DFT results

Within rev-vdW-DF2, AlB7N8 (Amm2, #38) is found to have a unit cell volume of 299.0 Å³ and a number of atoms in the cell of 32. Ti5Co8Rh2In5 (I4/mmm, #139) was studied in DFT (r2SCAN), where its unit cell volume equals 573.2 Å³ and its number of atoms in the cell equals 40. Within DFT (r2SCAN), NaScS2 (P6_3/mmc, #194) is found to have a unit cell volume of 162.6 Å³ and a number of formula units Z of 2. CsInRuH6 (P312, #149) was studied in MACE-MPA-0 (machine-learned potential), where its unit cell volume equals 128.9 Å³ and its number of formula units Z equals 1. Within EAM (force field), Ti2CuAl (P4/mmm, #123) (remark: doubtful: it relaxed to a cell whose proportions differ from the given one's by over 8%) is found to have a unit cell volume (Z = 1) of 64.22 Å³ and a volume per atom of 16.06 Å³. NiMn2S4 (Fd-3m) was studied in DFT (r2SCAN), where its unit cell volume equals 943.6 Å³ and its number of formula units Z equals 8. YInSe2 (R-3m, #166) was studied in PET-OMAD-S (machine-learned potential), where its unit cell volume (hexagonal axes) equals 326.8 Å³ and its number of formula units Z equals 3. Within DFT (r2SCAN), Bi2W2O9 (Cmc2_1, #36) is found to have a unit cell volume (52 atoms) of 708.2 Å³. Within DFT (r2SCAN), CsBr (P63/mmc) is found to have a unit cell volume (Z = 2) of 193.9 Å³. Within r²SCAN+rVV10, LiBiI (R-3m, #166) is found to have a unit cell volume (hexagonal axes) of 614.3 Å³ and a number of atoms in the cell of 18. Within DFT (r2SCAN), YAlO2S (P4mm) is found to have a unit cell volume (Z = 1) of 72.95 Å³. B2 AuZn (Pm-3m) was studied in DFT-PBE, where its unit cell volume (Z = 1) equals 32.37 Å³. Y5N (R-3m, #166) was studied in DFT (r2SCAN), where its unit cell volume (hexagonal axes) equals 485.0 Å³ and its number of formula units Z equals 3. Within r²SCAN+rVV10, SnSe2 (C2/m, #12) is found to have a unit cell volume of 2048 Å³ and a number of atoms in the cell of 78. CaLiAs (I4/mmm, #139) was studied in DFT-PBEsol, where its unit cell volume equals 254.6 Å³ and its number of formula units Z equals 4. Within BEEF-vdW, K2ZrAs2 (P-3m1, #164) is found to have a unit cell volume (5 atoms) of 172.7 Å³ and a volume per atom of 34.53 Å³.